Calculated properties

r2SCAN+U predicts that CeAg₂TlBr₆ (R3, rhombohedral) has a net magnetic moment μ of 0.10 Bohr magnetons per atom.
r2SCAN+U predicts that Cs4Ni3F10 (Cmce) has a heat of formation of -2.67 eV per atom.